r²SCAN+rVV10 predicts that cesium calcium ytterbium phosphide (Cs2CaYbP2) (P-4m2) has a real part of the dielectric constant at a wavelength of 633 nm of 6.2 and an ε_2 at 633 nm of 0.67.